Task: estimate the SevenNet-0 (machine-learned potential) result for RhV<sub>3</sub>Ti<sub>2</sub> in R-3m.
Answer: compression modulus 159 GPa